First-principles data

compound & symmetry & system & method & remark & r2SCAN dissociative adsorption energy of H$_{2}$ (adjacent fragments) [eV] \\
\hline
Mg3TeO6 & R-3 & (01-12) surface & r2SCAN & on (01−12), next to Mg and O & -0.66 \\